Calculated properties

DFT-HSE06 gives BaOsO3 (#221) (at 12 GPa) a volume of 12.1 Å³ per atom. MACE-MPA-0 (machine-learned potential) predicts that Zr2Co2Ni (#71) has an energy of formation of -0.31 eV per atom. r²SCAN+U shifted to the HSE06 gap predicts that NaGdCoWO6 (P21) has a refractive index at 589 nm (nearly perpendicular to the ab plane) of 2.17, a refractive index at 589 nm (at 9° from a) of 2.22 and a refractive index at 589 nm (along b) of 2.24. r²SCAN + spin-orbit coupling predicts that Ba2ZrS4 (I4/mmm) has a r2SCAN gap with the coupling of 0.90 eV. DFT-r2SCAN predicts that NiAu5Ga4 (#12) has an absorption of a small sphere in water (400 to 700 nm) of 15 μm²/μm³ and an absorption of a small sphere in water (700 to 1350 nm) of 3.6 μm²/μm³. HSE06 + spin-orbit coupling predicts that electrons in YScTeO6 (P-31c) has a Seebeck coefficient at 900 K (doping 1e+18 per cm³) of -775 μV/K, a Seebeck coefficient at 900 K (doping 1e+19 per cm³) of -577 μV/K, a Seebeck coefficient at 900 K (doping 1e+20 per cm³) of -379 μV/K and a Seebeck coefficient at 900 K (doping 1e+21 per cm³) of -185 μV/K. PBEsol+D3(BJ) predicts that SrLaCd2Si2 (Pmma) has a density of states within about 0.4 eV of the Fermi level of 0.530 states/eV per atom. optB88-vdW gives ErPdBi (F-43m) an isotropic shear modulus of 37.0 GPa, an isotropic Young's modulus of 97.0 GPa, an isotropic Poisson's ratio of 0.309, an elastic constant C11 of 130 GPa, an elastic constant C12 of 62.1 GPa and an elastic constant C13 of 62.1 GPa. As measured, ErPdBi (F-43m) has a Young's modulus of 110 GPa (half-Heusler, polycrystal, spark plasma sintered, PEM). r²SCAN+rVV10 gives Sb3AsS6 (Cmc21) an electrons per atom (filled shells, S 3p) of 4.6 and a band centre from the valence band top (filled shells, S 3p) of -2.45 eV. DFT-r2SCAN gives Ag5F8 (#12) a log moment slope with log volume of 2.52 and a hydrostatic bulk modulus of 27.7 GPa. r²SCAN+rVV10 gives an Au(111) (Fm-3m)/Mg2PN3(100) (Cmc21) junction a shortest distance across of 2.25 Å and an interface dipole of 2.01 eV. r²SCAN+rVV10 gives a ZrSi2(001) (Cmcm)/HfSe2(0001) (P-3m1) junction a shortest distance across of 2.90 Å and an interface dipole of -0.594 eV. DFT-r2SCAN predicts that Ca3InP3 (#62) has a mean phonon frequency (Ca) of 169 cm-1, a mean phonon frequency (In) of 123 cm-1 and a mean phonon frequency (P) of 230 cm-1. r²SCAN+rVV10 gives the 121Sb Mössbauer spectrum of SrCa2YbSb2O (#107) a mean isomer shift against InSb of 1.81 mm/s. rVV10 gives CB4Cl6O (#160) (remark: doubtful) a mean electron mass of 2.14 electron masses. DFT-r2SCAN predicts that Cs3LuSb2O6 (#164) has an electron mass (in the ab plane) of 1.2 m_e and an electron mass (along c) of 2.0 m_e.